r²SCAN predicts that VMo2S4 (C2/m) (remark: has imaginary modes; without LO-TO splitting) has a highest optical phonon frequency at Γ of 421 cm⁻¹.
r²SCAN predicts that the Fe-Ni-Rh compound FeNiRh$_2$ (I$\bar{4}$m2, No. 119) has a Drude plasma frequency of 4.44 eV, an rms electron group velocity at E$_F$ of 2.97 ×10⁵ m/s, a bulk resistivity × electron mean free path of 9.32 ×10⁻¹⁶ Ω m², a min. plasma freq. of 4.27 eV, a maximum Drude plasma frequency of 4.52 eV and a best-axis ρλ of 8.83 ×10⁻¹⁶ Ω m².